Computed values

Q: What does r2SCAN+rVV10 give for rhombohedral Cl$_{8}$LiSc$_{3}$ (R$\bar{3}$m)?
A: The monolayer total magnetic moment is 2 μB per formula unit, the layer height h from lowest to highest nucleus is 3.02 Å, the bulk layer spacing d is 5.94 Å and the closest atomic contact between neighboring layers is 3.66 Å.